Calculated properties

ordered In0.75Al0.25N (C2/m, monoclinic) by GFN1-xTB (tight binding) => unit-cell volume (32 atoms) 426.0 Å³
Mg2Pt5 (Ibam, orthorhombic) by r²SCAN => volume of the unit cell 455.3 Å³, number of formula units Z 4
Cd2Zn5S5Te2 (R3m) by r²SCAN => volume of the unit cell (hexagonal axes) 995.7 Å³, number of formula units Z 3
InGaAs2 (F-43m, cubic) by r2SCAN+rVV10 => unit cell volume 1622 Å³, number of formula units Z 16
CaCuSi2 (Cmcm, orthorhombic) by r²SCAN => unit cell volume (Z = 4) 292.9 Å³, volume per atom 18.31 Å³
ScZn5 (P6/mmm) by GGA-PBEsol => conventional cell volume 92.58 Å³, number of atoms in the cell 6
ZrMoO5 (C2/c) by r2SCAN+D3(BJ) => unit cell volume (Z = 4) 438.7 Å³
Zr4CoAl2 (Cmmm, orthorhombic) by r²SCAN => unit cell volume (14 atoms) 264.0 Å³
stannite Cu2HgSnTe4 by GGA-PBEsol => volume of the unit cell (16 atoms) 471.7 Å³, volume per atom 29.48 Å³
Cr2NiRu (I4/mmm, tetragonal) by r²SCAN => cell volume (8 atoms) 99.68 Å³
MgGePAs (I2_12_12_1, orthorhombic) by GGA-PBEsol => conventional cell volume 371.3 Å³, number of atoms in the cell 16
Li3P (Pm-3n, cubic) by GGA-PBEsol => conventional cell volume (Z = 2) 105.1 Å³